Simulation summary

Within r²SCAN, AlZnRu2Sc4 [P4/mmm, #123] is found to have a cell volume V (Z = 1) of 139.4 Å³.

Within r²SCAN+rVV10, TaK3Se4 [Pnma, #62] is found to have a volume of the conventional unit cell (32 atoms) of 1020 Å³ and a volume per atom of 31.88 Å³.

MoVN2 [P-3m1, #164] was studied in r²SCAN, where its unit cell volume (4 atoms) equals 37.26 Å³.

Within r²SCAN+U, Fe3Sr4O10 [P-1, #2] is found to have a unit cell volume (34 atoms) of 473.6 Å³.

Within r²SCAN, ReNbB [Pmma, #51] is found to have a unit cell volume of 225.5 Å³ and a number of formula units Z of 6.

Within r²SCAN, GaVO4 [Cmcm] is found to have a unit-cell volume (24 atoms) of 274.9 Å³ and a volume per atom of 11.45 Å³.

InLaOTe [R3m, #160] was studied in PBEsol, where its unit cell volume (hexagonal axes, Z = 3) equals 306.5 Å³ and its volume per atom equals 25.54 Å³.

rutile-type SiO2 was studied in PET-OMat-S (machine-learned potential), where its volume of the unit cell equals 48.28 Å³ and its number of formula units Z equals 2.

Within HSE03, AlYMgSi2 [P3m1, #156] is found to have a volume of the unit cell (5 atoms) of 106.1 Å³ and a volume per atom of 21.21 Å³.

Within r²SCAN, In4B9N13 [Cm, #8] is found to have a cell volume V of 1821 Å³ and a number of atoms in the cell of 156.

VW3C2Si2 [P3m1, #156] was studied in PET-OMat-S (machine-learned potential), where its unit cell volume (Z = 1) equals 100.5 Å³.

Within HSE06+D3, GaSF [P3m1, #156] is found to have a unit cell volume (3 atoms) of 58.52 Å³.